B2 nitinol in Pm-3m, #221 was studied in TPSS, where its cell volume equals 26.43 Å³ and its number of formula units Z equals 1.